Calculated properties

Hf2NbO6 [#164] by DFT (PBEsol) -> volume of the conventional unit cell 93.65 Å³, number of atoms in the cell 9
HfGeTiO6 [#156] by DFT-LDA -> volume of the conventional unit cell 84.56 Å³, number of formula units Z 1, volume per atom 9.396 Å³